LiAg2IrCl8 in P2/m was studied in r²SCAN+rVV10, where its energy above the convex hull equals 11 meV atom⁻¹, its cohesive energy per atom equals 3.07 eV atom⁻¹, its N(E_F) equals 0.56 per eV per atom, its γ_bare equals 15.7 mJ/(mol K²), its ρ equals 4.39 g/cm^3 and its energy of formation including the spin-orbit interaction equals -0.905 eV atom⁻¹.
HfMnCo2Ir2Ga2 in P-4m2 was studied in r2SCAN meta-GGA, where its energy above the convex hull equals 0.0 meV atom⁻¹, its cohesive energy per atom equals 5.43 eV atom⁻¹, its N(E_F) equals 0.22 per eV per atom, its γ_bare equals 4.08 mJ/(mol K²), its ρ equals 13.14 g/cm^3 and its energy of formation including the spin-orbit interaction equals -0.558 eV atom⁻¹.
Within r2SCAN meta-GGA, ScO (scandium monoxide) in Pmmn is found to have an energy above the convex hull of 76 meV atom⁻¹, a cohesive energy per atom of 6.57 eV atom⁻¹, a N(E_F) of 0.21 per eV per atom, a γ_bare of 0.98 mJ/(mol K²) and a ρ of 3.52 g/cm^3.
Within r2SCAN meta-GGA, ZrTiIr2 in Cmcm is found to have an energy above the convex hull of 0.0 meV atom⁻¹, a cohesive energy per atom of 7.15 eV atom⁻¹, a N(E_F) of 0.39 per eV per atom, a γ_bare of 3.68 mJ/(mol K²), a ρ of 13.04 g/cm^3 and an energy of formation including the spin-orbit interaction of -0.992 eV atom⁻¹.
Ba3Sr2Au2 in C2/m was studied in r2SCAN meta-GGA, where its energy above the convex hull equals 12 meV atom⁻¹, its cohesive energy per atom equals 2.85 eV atom⁻¹, its N(E_F) equals 0.72 per eV per atom, its γ_bare equals 11.83 mJ/(mol K²), its ρ equals 5.29 g/cm^3 and its energy of formation including the spin-orbit interaction equals -0.491 eV atom⁻¹.
Within r2SCAN meta-GGA, Hf3Pd3Al2 in P6_3/mcm is found to have an energy above the convex hull of 5 meV atom⁻¹, a cohesive energy per atom of 5.56 eV atom⁻¹, a N(E_F) of 0.50 per eV per atom, a γ_bare of 9.44 mJ/(mol K²), a ρ of 10.83 g/cm^3 and an energy of formation including the spin-orbit interaction of -0.743 eV atom⁻¹.
Within r2SCAN meta-GGA, Pt2AuIn in Pmmm is found to have an energy above the convex hull of 78 meV atom⁻¹, a cohesive energy per atom of 4.60 eV atom⁻¹, a N(E_F) of 0.24 per eV per atom, a γ_bare of 2.24 mJ/(mol K²), a ρ of 17.29 g/cm^3 and an energy of formation including the spin-orbit interaction of -0.281 eV atom⁻¹.
Within r2SCAN meta-GGA, TiV3O9 in C2/c is found to have an energy above the convex hull of 40 meV atom⁻¹, a cohesive energy per atom of 6.09 eV atom⁻¹, a N(E_F) of 0.17 per eV per atom, a γ_bare of 5.1 mJ/(mol K²) and a ρ of 2.86 g/cm^3.
Within r2SCAN meta-GGA, Mg2Rh3As in R-3m is found to have an energy above the convex hull of 70 meV atom⁻¹, a cohesive energy per atom of 4.30 eV atom⁻¹, a N(E_F) of 0.56 per eV per atom, a γ_bare of 7.86 mJ/(mol K²) and a ρ of 7.58 g/cm^3.
SrScSn in P4/nmm was studied in r2SCAN meta-GGA, where its energy above the convex hull equals 0.0 meV atom⁻¹, its cohesive energy per atom equals 3.74 eV atom⁻¹, its N(E_F) equals 0.15 per eV per atom, its γ_bare equals 1.05 mJ/(mol K²), its ρ equals 4.42 g/cm^3 and its energy of formation including the spin-orbit interaction equals -0.713 eV atom⁻¹.
BaPd5In2 in Immm was studied in r2SCAN meta-GGA, where its energy above the convex hull equals 103 meV atom⁻¹, its cohesive energy per atom equals 3.94 eV atom⁻¹, its N(E_F) equals 0.33 per eV per atom, its γ_bare equals 6.16 mJ/(mol K²) and its ρ equals 9.03 g/cm^3.
Within r2SCAN meta-GGA, La6Rh2C in P2_1/c is found to have an energy above the convex hull of 39 meV atom⁻¹, a cohesive energy per atom of 5.13 eV atom⁻¹, a N(E_F) of 1.04 per eV per atom, a γ_bare of 21.96 mJ/(mol K²) and a ρ of 6.86 g/cm^3.